Hg2Cd3STe4 [R3m] by GGA-PBEsol => unit cell volume (hexagonal axes) 969.4 Å³, number of atoms in the cell 30
AgCu2LiCl4 [I-4] by PET-OMAD-S (machine-learned potential) => unit cell volume 327.1 Å³, number of formula units Z 2
GaFeNi2N [P4/mmm] by r²SCAN => unit cell volume 53.38 Å³, number of formula units Z 1
GeO2 [C222_1] by GGA-PBEsol => unit cell volume 392.3 Å³, number of formula units Z 8
pyrite IrTe2 by PET-MAD-S 1.6 (machine-learned potential) => unit cell volume 278.1 Å³, number of formula units Z 4
TaTiN3 [R-3] by r²SCAN => unit cell volume (hexagonal axes) 330.6 Å³, number of atoms in the cell 30
HgCd2Te3 [I-4m2] by Stillinger-Weber (force field) => unit cell volume (12 atoms) 406.6 Å³
Ca3Se2Te [P-3m1] by PET-OMat-S+D3(BJ) (machine-learned potential) => unit cell volume (6 atoms) 163.3 Å³
SmBe2ScS5 [Cm] by r²SCAN+rVV10 => unit cell volume 2612 Å³, number of atoms in the cell 144
ZnHg3S2Te2 [Cm] by Stillinger-Weber (force field) => unit cell volume 441.5 Å³, number of formula units Z 2
SnSbF [P-6m2] by PET-MAD-S 1.6 (machine-learned potential) => unit cell volume 61.75 Å³, number of formula units Z 1, volume per atom 20.58 Å³
AlSi2O5F [P1] by r²SCAN => unit cell volume (18 atoms) 216.2 Å³
TaK2CsS4 [Cmc2_1] by r²SCAN => unit cell volume (32 atoms) 1033 Å³
VZrGe [P4/nmm] by r²SCAN => unit cell volume (6 atoms) 101.9 Å³
Bi2SeTe2 [R3m] by GFN1-xTB (tight binding) => unit cell volume (hexagonal axes, Z = 3) 431.4 Å³, volume per atom 28.76 Å³
SnCuNi2 [Amm2] by r²SCAN => unit cell volume (Z = 4) 207.2 Å³